Computed values

IrPTe(001) in P2_1/c, 9.1 Å film; vdW-DF-C09; electron work function: 4.61 eV